First-principles data

HSE06 hybrid DFT run on a-O-Zn-Sn (20 at.% Zn and 20 at.% Sn, balance O), Va_O defect, mean over sites (remark: this method missed its lab check; a learned potential made the glass; only 3 of 6 sites gave a value; often inside a band) finished: +1 → 0 charge transition level above the valence band top, atoms fixed in the relaxed structure of charge state +1 = 2.96 eV, +1 → 0 charge transition level below the conduction band bottom, atoms fixed in the relaxed structure of charge state +1 = -0.40 eV
r2SCAN meta-GGA run on rhombohedral Y₂Co₁₇(112̄3) surface finished: surface energy σ = 2.2 J/m²
HSE06 hybrid DFT run on CaV₂O₅ [Pmmn, No. 59], oxygen 1s core state finished: binding energy EB (E_VBM = 0) = 528.19 eV
r²SCAN+rVV10 run on Mg3BiSb [P21/m] finished: elastic stiffness constant C44 = 17.6 GPa, elastic stiffness constant C55 = 22.4 GPa, elastic stiffness constant C66 = 16.4 GPa, elastic stiffness constant C15 = -6.2 GPa, elastic stiffness constant C25 = -4.9 GPa, elastic stiffness constant C35 = -11.5 GPa